Computed values

Formula, Space group, Functional, Energy above hull [meV/atom], Cohesive energy [eV/atom], States at Fermi level [per eV per atom], Unenhanced Sommerfeld coefficient [mJ/(mol K²)], Density [g/cm³]
Mg2Pd5As2, P4/mmm, r2SCAN, 76, 3.80, 0.31, 6.66, 8.11